Calculated properties

YAl2N3 (Cmc21) | r2SCAN | cell volume (24 atoms): 297.8 Å³
YFeC (No. 74) | r2SCAN | unit cell volume (12 atoms): 190.3 Å³
In3GaN4 (P3m1) | PBEsol | cell volume (8 atoms): 115.7 Å³ | volume per atom: 14.46 Å³
MgSc2O4 (No. 139) | PBEsol | volume of the conventional unit cell: 150.4 Å³ | number of atoms in the cell: 14